We ran DFT-HSE06 on P on Ga's site in wurtzite GaN (space group P63mc) (remark: further charges may be stable) and found that its double donor level (2+/1+) above Ev is 3.09 eV, its double donor level (2+/1+) below Ec is 0.11 eV and its donor level (1+/0) below Ec is 0.03 eV.

We ran DFT-HSE06 on N replacing O in monoclinic Sr2SmSbO6 (space group P21/c) (4e site (0.27, 0.69, 0.04)) (remark: further charges may be stable; 4f levels left out) and found that its triple donor level (3+/2+) above Ev is 0.40 eV, its triple donor level (3+/2+) below Ec is 5.23 eV, its transition level (2+/0) above Ev is 1.55 eV, its transition level (2+/0) below Ec is 4.08 eV, its acceptor level (0/1-) above Ev is 2.40 eV and its acceptor level (0/1-) below Ec is 3.22 eV.

When O replacing Se in wurtzite beryllium selenide is calculated with DFT-HSE06, the transition level (0/2-) above Ev is 3.21 eV and the transition level (0/2-) below Ec is 0.92 eV.

When Sb replacing Ge in monoclinic Lu6Ge4O17 (space group P2/c) (4g site at (0.28, 0.08, 0.23)) is calculated with DFT-HSE06, the transition level (1+/1-) above Ev is 3.53 eV and the transition level (1+/1-) below Ec is 1.84 eV.

We ran r2SCAN with HSE06 band edges on Si replacing N in B1 scandium(III) nitride (remark: further charges may be stable) and found that its donor level (1+/0) above Ev is 0.64 eV, its donor level (1+/0) below Ec is 0.28 eV, its acceptor level (0/1-) above Ev is 0.87 eV and its acceptor level (0/1-) below Ec is 0.05 eV.

When F replacing Se in monoclinic Si2SeS3 (space group Cm) is calculated with r2SCAN+rVV10 with HSE06 band edges, the donor level (1+/0) above Ev is 1.29 eV, the donor level (1+/0) below Ec is 2.20 eV, the acceptor level (0/1-) above Ev is 2.41 eV and the acceptor level (0/1-) below Ec is 1.08 eV.

When the F-vacancy pair (F_O–V_O) in hafnium zirconate (space group Pc) (ordered alloy phase) is calculated with DFT-r2SCAN, the triple donor level (3+/2+) above Ev is 2.82 eV, the double donor level (2+/1+) above Ev is 2.92 eV, the donor level (1+/0) above Ev is 4.08 eV and the transition level (0/3-) above Ev is 4.29 eV.

When a native Ge interstitial in monoclinic Pb3GeO5 (space group P21) is calculated with r2SCAN with HSE06 band edges (remark: further charges may be stable), the transition level (4+/2+) above Ev is 1.49 eV, the transition level (4+/2+) below Ec is 1.82 eV, the transition level (2+/0) above Ev is 2.38 eV and the transition level (2+/0) below Ec is 0.93 eV.

When a native As interstitial in CuPt-ordered GaAlAs2 is calculated with DFT-HSE06 (remark: further charges may be stable), the transition level (3+/1+) above Ev is 0.09 eV, the transition level (3+/1+) below Ec is 1.63 eV, the donor level (1+/0) above Ev is 0.56 eV, the donor level (1+/0) below Ec is 1.15 eV, the acceptor level (0/1-) above Ev is 0.83 eV and the acceptor level (0/1-) below Ec is 0.88 eV.

We ran r2SCAN with HSE06 band edges on Mg replacing In in orthorhombic In2GeS4 (space group Pnma) (Wyckoff position 4c at (0.12, 0.25, 0.64)) (remark: further charges may be stable) and found that its transition level (1+/1-) above Ev is 0.10 eV and its transition level (1+/1-) below Ec is 1.19 eV.

When an interstitial H atom in tetragonal AgHg2AlS4 (space group I-42m) is calculated with r2SCAN with HSE06 band edges, the donor level (1+/0) above Ev is 1.56 eV and the donor level (1+/0) below Ec is 0.01 eV.

When F replacing O in triclinic Pr2MoB2O9 (space group P-1) (Wyck. 2i, x/a = 0.36, y/b = 0.06, z/c = 0.38) is calculated with DFT-HSE06 (remark: 4f levels left out), the donor level (1+/0) above Ev is 3.21 eV and the donor level (1+/0) below Ec is 1.52 eV.

We ran r2SCAN with HSE06 band edges on an O vacancy in orthorhombic LiCl·H2O (space group Cmcm) (remark: further charges may be stable) and found that its transition level (2+/0) above Ev is 1.99 eV and its transition level (2+/0) below Ec is 4.95 eV.

When a F vacancy in tetragonal barium tin tetrafluoride (space group P4/nmm) (Wyckoff position 2c at (0.25, 0.25, 0.81)) is calculated with DD-RSH-CAM, the donor level (1+/0) above Ev is 4.62 eV, the donor level (1+/0) below Ec is 1.14 eV, the acceptor level (0/1-) above Ev is 5.11 eV and the acceptor level (0/1-) below Ec is 0.64 eV.

We ran DFT-HSE06 on a native Rb interstitial in orthorhombic rubidium cadmium trichloride (space group Pnma) (remark: further charges may be stable) and found that its donor level (1+/0) above Ev is 4.18 eV and its donor level (1+/0) below Ec is 0.93 eV.

We ran DFT-r2SCAN on Al on Mg's site next to Ga on Mg's site in MgO (space group Fm-3m) and found that its transition level (2+/0) above Ev is 4.51 eV.

When H replacing O in glassy Hf18.18N18.18O45.45Si18.18 (average over sites) is calculated with DFT-HSE06 (remark: this method failed its lab check in oxides; a learned potential made the glass), the donor level (1+/0) above Ev is 3.61 eV, the donor level (1+/0) below Ec is 0.78 eV, the acceptor level (0/1-) above Ev is 2.59 eV, the acceptor level (0/1-) below Ec is 1.79 eV, the transition level (1+/1-) above Ev is 3.10 eV and the transition level (1+/1-) below Ec is 1.28 eV.

We ran r2SCAN with HSE06 band edges on a native N interstitial in monoclinic yttrium cyanamide (space group C2/m) (remark: further charges may be stable) and found that its double donor level (2+/1+) above Ev is 0.27 eV, its double donor level (2+/1+) below Ec is 3.30 eV, its donor level (1+/0) above Ev is 1.20 eV, its donor level (1+/0) below Ec is 2.37 eV, its acceptor level (0/1-) above Ev is 2.01 eV and its acceptor level (0/1-) below Ec is 1.56 eV.

When Zr replacing La in orthorhombic LaYTe3 (space group Cmcm) is calculated with r2SCAN+rVV10 with HSE06 band edges, the donor level (1+/0) above Ev is 0.55 eV and the donor level (1+/0) below Ec is 0.02 eV.

When Ti replacing Al in B3 aluminum monophosphide is calculated with r2SCAN with HSE06 band edges, the donor level (1+/0) above Ev is 1.34 eV, the donor level (1+/0) below Ec is 0.95 eV, the acceptor level (0/1-) above Ev is 2.21 eV and the acceptor level (0/1-) below Ec is 0.08 eV.

When a native F interstitial in orthorhombic Mg5(BO3)3F (space group Pnma) is calculated with r2SCAN with HSE06 band edges, the donor level (1+/0) above Ev is 0.34 eV, the donor level (1+/0) below Ec is 6.93 eV, the acceptor level (0/1-) above Ev is 2.00 eV and the acceptor level (0/1-) below Ec is 5.26 eV.

When Si (Fd-3m) is measured, the defect level above the valence band is 0.043 eV (for B, acceptor, from slope below 50 K, conductivity vs temperature). When Si (diamond, Fd-3m) is measured, the defect level above the valence band is 0.045 eV (for B, acceptor). We ran DFT-HSE06 on substitutional B in diamond cubic elemental silicon and found that its acceptor level (0/1-) above Ev is 0.05 eV and its acceptor level (0/1-) below Ec is 1.09 eV.

When N replacing Te in monoclinic CuAlTeS (space group Cc) is calculated with r2SCAN with HSE06 band edges, the acceptor level (0/1-) above Ev is 0.07 eV and the acceptor level (0/1-) below Ec is 2.41 eV.

We ran r2SCAN with HSE06 band edges on a Zn-on-Sr antisite defect in monoclinic Sr9Cu2Zn4O14 (space group C2/m) (Wyck. 4i, x/a = 0.19, y/b = 0, z/c = 0.73) and found that its donor level (1+/0) above Ev is 0.91 eV, its donor level (1+/0) below Ec is 2.73 eV, its acceptor level (0/1-) above Ev is 3.48 eV, its acceptor level (0/1-) below Ec is 0.16 eV, its double acceptor level (1-/2-) above Ev is 3.54 eV and its double acceptor level (1-/2-) below Ec is 0.10 eV.

When C replacing O in orthorhombic sodium metagallate (space group Pna21) (Wyckoff position 4a (0.04, 0.59, 0.36)) is calculated with DFT-HSE06 (remark: further charges may be stable), the acceptor level (0/1-) above Ev is 3.95 eV and the acceptor level (0/1-) below Ec is 0.70 eV.

We ran DFT-HSE06 on Cd replacing Hf in glassy Hf33.33O66.67 (average over sites) (remark: this method failed its lab check; a learned potential made the glass) and found that its acceptor level (0/1-) above Ev is 1.93 eV, its acceptor level (0/1-) below Ec is 3.68 eV, its double acceptor level (1-/2-) above Ev is 1.26 eV, its double acceptor level (1-/2-) below Ec is 4.36 eV, its transition level (0/2-) above Ev is 1.59 eV and its transition level (0/2-) below Ec is 4.02 eV.

When an In-on-Ta antisite defect in wolframite-type indium orthotantalate is calculated with r2SCAN with HSE06 band edges (remark: further charges may be stable), the double acceptor level (1-/2-) above Ev is 1.80 eV and the double acceptor level (1-/2-) below Ec is 3.50 eV.

We ran r2SCAN with HSE06 band edges on K replacing Ba in triclinic Ba3(VO)2(PO4)4 (space group P-1) (Wyck. 2i, x/a = 0.42, y/b = 0.79, z/c = 0.41) (remark: further charges may be stable) and found that its acceptor level (0/1-) above Ev is 1.18 eV and its acceptor level (0/1-) below Ec is 2.04 eV.

We ran r2SCAN with HSE06 band edges on a Cu vacancy in tetragonal Cu2BeSiS4 (space group I-42m) and found that its acceptor level (0/1-) above Ev is 0.15 eV and its acceptor level (0/1-) below Ec is 2.56 eV.

We ran DD-RSH-CAM on Ni replacing Ba in tetragonal perovskite barium metatitanate (remark: further charges may be stable; By its imaginary polar vibration the perfect crystal would distort at 0 K, and these numbers are for the undistorted form) and found that its transition level (0/2-) above Ev is 3.56 eV and its transition level (0/2-) below Ec is 0.78 eV.

When a Ga vacancy in trigonal GaAlN2 (space group P3m1) is calculated with DFT-HSE06, the acceptor level (0/1-) above Ev is 1.72 eV, the acceptor level (0/1-) below Ec is 2.49 eV, the double acceptor level (1-/2-) above Ev is 2.22 eV, the double acceptor level (1-/2-) below Ec is 1.99 eV, the triple acceptor level (2-/3-) above Ev is 2.76 eV and the triple acceptor level (2-/3-) below Ec is 1.45 eV.

When N vacancy in ScAl3N4 (space group Cm) (site 2a at 0.3 0 0.29) is calculated with r2SCAN with HSE06 band edges (remark: further charges may be stable), the acceptor level (0/1-) above Ev is 4.38 eV, the acceptor level (0/1-) below Ec is 0.64 eV, the double acceptor level (1-/2-) above Ev is 4.97 eV and the double acceptor level (1-/2-) below Ec is 0.06 eV.